| Formula | Space group | Case | Functional | Eg (PBE0, α = 45%) [eV] |
|---|---|---|---|---|
| cubic YLiCs₂F₆ | Fm-3m, #225 | share: 45 | PBE0 with 45% exact exchange | 12.78 |